DFT results

| Compound | Symmetry | Method | Result |
|---|---|---|---|
| Cs$_{2}$CuYBr$_{6}$ | Fm$\bar{3}$m | PBE+SOC | unit cell volume 1362 Å³; number of formula units Z 4 |
| SrGaP | P4/nmm | PBEsol+D3(BJ) | unit cell volume (Z = 2) 149.9 Å³ |
| VPdIr$_{4}$ | C2/m | HSE06 | unit cell volume 166.1 Å³; number of formula units Z 2 |
| HgS | P6$_{3}$mc | PBE | unit cell volume (Z = 6) 322.8 Å³ |